Simulation summary

Task: estimate the r2SCAN+rVV10 with HSE06 band edges result for the Cd self-interstitial (Cdᵢ) in ordered Mg₀.₅Cd₀.₅Te in P3m1, #156 (in the growth limit that most favours this defect) (remark: further charges may be stable).
Answer: formation energy with Fermi level in mid gap 1.41 eV

Q: What does r2SCAN with HSE06 band edges give for interstitial Rh in ZnRh2O4 in Fd-3m (in the growth that favours it most) (remark: further charges may be stable)?
A: The formation energy with Fermi level in mid gap is 5.79 eV.

Task: estimate the r2SCAN+rVV10 with HSE06 band edges result for a Cu vacancy (V_Cu) in stannite-type Cu₂HgSnTe₄ (in the growth limit that most favours this defect).
Answer: formation energy with Fermi level in mid gap 0.20 eV

Task: estimate the r2SCAN with HSE06 band edges result for interstitial O in Mg3ZnO4 in P4/mmm (in the growth that favours it most) (remark: further charges may be stable).
Answer: formation energy with Fermi level in mid gap 3.54 eV

Task: estimate the r2SCAN with HSE06 band edges result for a C dopant on an O site (C_O) in Ge₃O₄ in P4₂/mbc, #135 (Wyck. 8h, x/a = 0.1, y/b = 0.62, z/c = 0, allowed chemical potentials that minimize the defect's E_f) (remark: further charges may be stable).
Answer: formation energy with Fermi level in mid gap 2.52 eV

Task: estimate the r2SCAN with HSE06 band edges result for a Si vacancy (V_Si) in β-Si₃N₄ (in the growth limit that most favours this defect).
Answer: formation energy with Fermi level in mid gap 7.28 eV

Q: What does r2SCAN+rVV10 with HSE06 band edges give for a F dopant on an O site (F_O) in Cd(CH₄N₂S)₂(SCN)₂·2H₂O in P1̄, #2 (at the chemical potentials of the host's decomposition phases)?
A: The formation energy with Fermi level in mid gap is 2.01 eV.

Q: What does r2SCAN with HSE06 band edges give for interstitial H in CaSiN2 in Pbca (in the growth that favours it most)?
A: The formation energy with Fermi level in mid gap is 1.58 eV.

Task: estimate the r2SCAN with HSE06 band edges result for a S vacancy (V_S) in 6H-ZnS (2b site (1/3, 2/3, 0.29), under the growth conditions most favorable for the defect).
Answer: formation energy with Fermi level in mid gap 2.03 eV

Task: estimate the r2SCAN+rVV10 with HSE06 band edges result for a Zn-on-Mg antisite (Zn_Mg) in ordered Mg₀.₈Zn₀.₂Se in R3m, #160 (Wyckoff position 3a at (0, 0, 0.4), chemical potentials most favourable to the defect).
Answer: formation energy with Fermi level in mid gap 0.02 eV

Q: What does r2SCAN+rVV10 with HSE06 band edges give for a Cd vacancy (V_Cd) in Mg₂HgCdSe₄ in I4̄2m, #121 (in the growth limit that most favours this defect) (remark: further charges may be stable)?
A: The formation energy with Fermi level in mid gap is 1.85 eV.

Task: estimate the r2SCAN with HSE06 band edges result for F on O's site in Bi2MgO6 in P42/mnm (site 8j at 0.31 0.31 0.33, in equilibrium with the phases into which the crystal would decompose) (remark: further charges may be stable).
Answer: formation energy with Fermi level in mid gap -0.32 eV

Task: estimate the r2SCAN+rVV10 with HSE06 band edges result for Na on Rb's site in rock-salt RbH in Fm-3m (in equilibrium with the phases into which the crystal would decompose) (remark: further charges may be stable).
Answer: formation energy with Fermi level in mid gap 0.41 eV

Task: estimate the r2SCAN+rVV10 with HSE06 band edges result for the Se self-interstitial (Seᵢ) in α-Bi₂Se₃ (in the growth limit that most favours this defect).
Answer: formation energy with Fermi level in mid gap 1.41 eV

Q: What does r2SCAN with HSE06 band edges give for a Cl dopant on an O site (Cl_O) in orthorhombic LaTaO₄ (Wyckoff position 4a at (0, 0.09, 0.58), chemical potentials most favourable to the defect) (remark: further charges may be stable; The perfect crystal gains by a distortion that a defect or a carrier set off in another calculation, so it is probably unstable at 0 K, and these numbers are for the undistorted form)?
A: The formation energy with Fermi level in mid gap is 0.38 eV.

Task: estimate the r2SCAN+rVV10 with HSE06 band edges result for a Li dopant on a Zn site (Li_Zn) in chalcopyrite ZnSiSb₂ (in the growth limit that most favours this defect).
Answer: formation energy with Fermi level in mid gap 0.51 eV

Q: What does r2SCAN with HSE06 band edges give for Cu at an interstitial site (Cuᵢ) in fluorite-type BaF₂ (in the growth limit that most favours this defect)?
A: The formation energy with Fermi level in mid gap is 2.45 eV.

Task: estimate the r2SCAN with HSE06 band edges result for a Zn-on-Ga antisite (Zn_Ga) in AgZn₂GaO₄ in I4̄2m, #121 (at the chemical potentials of the host's decomposition phases).
Answer: formation energy with Fermi level in mid gap 0.82 eV

Task: estimate the r2SCAN+rVV10 with HSE06 band edges result for a Mg dopant on a Na site (Mg_Na) in NaPrTe₂ in Fd3̄m, #227 (in the growth limit that most favours this defect).
Answer: formation energy with Fermi level in mid gap -0.22 eV

Q: What does r2SCAN with HSE06 band edges give for an Al dopant on a Zn site (Al_Zn) in BaLa₂ZnO₅ in I4/mcm, #140 (in the growth limit that most favours this defect) (remark: further charges may be stable)?
A: The formation energy with Fermi level in mid gap is -0.23 eV.